Simulation summary

compound  symmetry  theory  remark  electron effective mass [electron masses]
Na$_{10}$EuSn$_{12}$  I$\bar{4}$3m, #217  DFT (r2SCAN)  -  0.59
Rb$_3$PbMg$_2$Cl$_9$  P$\bar{3}$m1, #164  r2SCAN+rVV10  -  0.47
Ba6P3Br2Cl  P-3m1  r2SCAN+rVV10  -  0.48
ZnCoGe2O6  P-1  r2SCAN+U  -  0.33
tetragonal SrCrO$_3$  P4/mmm, #123  hybrid DFT (HSE06)  -  0.29
Li$_2$NiF$_4$  Imma, #74  r2SCAN+U  -  8.80
Sr$_2$MnSb$_2$  Pnma, #62  r2SCAN+rVV10  -  1.50
Ba4Si3GeN8  P-4  DFT (r2SCAN)  -  0.95
CsCmNb$_2$O$_7$  Pmc2$_1$, #26  DFT (r2SCAN)  -  1.00
NaLi$_3$ZrSe$_4$  P$\bar{4}$3m, #215  HLE16  doubtful  2.34
La$_7$YSe$_{12}$  C2, #5  DFT (r2SCAN)  -  0.63
CdHg$_4$S$_2$Se$_3$  Imm2, #44  hybrid DFT (HSE06)  -  0.03